Nd3Si2S8Br (C2/c) / DFT (r2SCAN) / average Bader charge of Nd: 2.02 e / average Bader charge of Si: 2.74 e / average Bader charge of S: -1.35 e / average Bader charge of Br: -0.70 e
CsFePO4·6H2O (Imm2) / r2SCAN+U / occupation n_5p per Cs atom: 6.0 / DOS-weighted average of E − E_VBM over occupied Cs 5p states: -8.44 eV / occupation n_3d per Fe atom: 6.2 / DOS-weighted average of E − E_VBM over occupied Fe 3d states: -3.19 eV / occupation n_1s per H atom: 0.4 / DOS-weighted average of E − E_VBM over occupied H 1s states: -8.98 eV